DFT results

Crystal, Symmetry, Method, E_form [eV per atom]
Ca4Fe, Pm-3m, HSE06 hybrid DFT, 0.31
barium zinc vanadium oxide Ba2ZnV2O8, P21/c, DFT (PBEsol), -2.65
AgZnSH, R-3m, r2SCAN meta-GGA, -0.18
Bi5O7Br, Cmce, r²SCAN+rVV10, -1.35